With r2SCAN, we obtain for ZnInPS (space group R3m, #160) an a-axis lattice thermal conductivity at room temperature (r2SCAN, phonon BTE) of 12.41 W/m·K, a phonon thermal conductivity along b at room temperature from r²SCAN Boltzmann transport calculations of 12.41 W/m·K, a lattice thermal conductivity κL in the c direction at room temperature from the phonon BTE with the r2SCAN functional of 15.18 W/m·K, a r2SCAN BTE mean free path Λ50 at 50% thermal conductivity accumulation at room temperature of 168.4 nm, a Tr(κL)/3 of the isotopically pure material at room temperature (BTE, r2SCAN functional) of 13.53 W/m·K and a τ_4ph⁻¹/τ_tot⁻¹ for heat-carrying modes (r2SCAN-BTE, T = 300 K) of 14.6 %.